Task: estimate the DFT-r2SCAN result for the (110) surface of SrAlNbO5 [C2/c] (ending in Sr over O, from the bulk band edges).
Answer: surface IP 4.33 eV

Q: What does DFT-PBEsol give for monoclinic Sc₅B [C2/m, no. 12]?
A: The a-axis length is 5.643 Å, the unit-cell parameter b is 3.248 Å, the lattice parameter c is 13.87 Å, the mass density is 3.108 g/cc, the mean NN distance is 2.797 Å and the average distance from B to its 6 nearest neighbors is 2.387 Å.